First-principles data

formula & symmetry & theory & result \\
\hline
ZrTiNbN3 & P312 & r2SCAN meta-GGA & unit cell volume 132.8 Å³; number of formula units Z 2 \\
Lu2Sc2InN5 & C2 & MACE-MPA-0 (machine-learned potential) & unit cell volume 496.8 Å³; number of formula units Z 4 \\
InGaS2 & R3m & PET-OMAD-S+D3(BJ) (machine-learned potential) & unit cell volume (hexagonal axes) 266.9 Å³; number of formula units Z 3 \\
BaSrCaMoO6 & F-43m & r²SCAN+rVV10 & unit cell volume 570.4 Å³; number of formula units Z 4; volume per atom 14.26 Å³ \\